When OsK₂COBr₅ (space group Pnma) is calculated with r²SCAN+rVV10, the electron band mass is 33.00 m₀.
We ran r2SCAN on Sn₃Pt₂Sc₃ (space group P6̄2m) and found that its resistivity × MFP, worst axis is 22.4 ×10⁻¹⁶ Ω m².